First-principles data

At the SOGGA level, the Ca-La-Au-Zn compound CaLaAuZn in F-43m, #216 shows a volume of the unit cell of 384.4 Å³, a number of atoms in the cell of 16 and a volume per atom of 24.03 Å³.
According to r2SCAN+rVV10, sodium silver platinum chloride (NaAgPtCl6) in P312, #149 has a unit-cell volume of 219.5 Å³, a number of atoms in the cell of 9 and a volume per atom of 24.38 Å³.
At the PET-OMAD-S (machine-learned potential) level, alpha-Ti in P63/mmc shows a cell volume V of 33.42 Å³ and a number of atoms in the cell of 2.
At the PBEsol level, hafnium silicide (HfSi) in Cmmm, #65 shows a unit-cell volume (4 atoms) of 68.54 Å³ and a volume per atom of 17.14 Å³.